Calculated properties

manganese(II) titanate-I / PBE+U / spin moment at the Mn site: 4.18 μB; vs lab value: ordered moment 4.55 μB (trigonal, for Mn, 4.2 K)